Computed values

| Crystal | Space group | Method | Result |
|---|---|---|---|
| tetragonal Zn3AuPd2 | P4/mmm | DFT-HSE06 | unit-cell volume 88.64 Å³; number of atoms in the cell 6 |
| Mo5W4 | P-3m1 | DFT-r2SCAN | conventional cell volume (9 atoms) 141.8 Å³; volume per atom 15.75 Å³ |